Computed values

DFT-r2SCAN run on Sr4Au6AlGa (Fmm2, no. 42) finished: unit-cell volume (48 atoms) = 1217 Å³
rev-vdW-DF2 run on WS2 (P63mc) finished: unit cell volume = 107.1 Å³, number of atoms in the cell = 6
DFT-HSE06 run on Ba2Mg2AlGa5 (C222, no. 21) finished: volume of the conventional unit cell = 478.8 Å³, number of formula units Z = 2
r2SCAN+U run on K3CuNi2F9 (C2/m, no. 12) finished: cell volume V = 389.4 Å³, number of atoms in the cell = 30
MACE-MPA-0 (machine-learned potential) run on CeRhHg2In3 (P-4m2, no. 115) finished: unit cell volume = 168.8 Å³, number of atoms in the cell = 7
DFT-r2SCAN run on YFe (Pnma, no. 62) finished: unit cell volume = 176.7 Å³, number of formula units Z = 4, volume per atom = 22.09 Å³
DFT-PBEsol run on HfSnO4 (Pmma, no. 51) finished: cell volume V = 244.0 Å³, number of atoms in the cell = 12, volume per atom = 20.33 Å³
DFT-PBE run on LaBi2RuO6 (R3, no. 146) finished: volume of the conventional unit cell (hexagonal axes) = 464.5 Å³, number of atoms in the cell = 30
DFT-HSE06 run on YNi4Ge (Cmmm, no. 65) finished: cell volume = 165.1 Å³, number of atoms in the cell = 12
DFT-PBE run on NiAsSe (P213) finished: cell volume (12 atoms) = 202.9 Å³
SevenNet-0 (machine-learned potential) run on BaSrLi2S2F2 (P4mm) finished: cell volume V = 153.7 Å³, number of formula units Z = 1, volume per atom = 19.21 Å³
optB88-vdW run on Y2PdAg (P4/mmm, no. 123) finished: conventional cell volume = 90.93 Å³, number of atoms in the cell = 4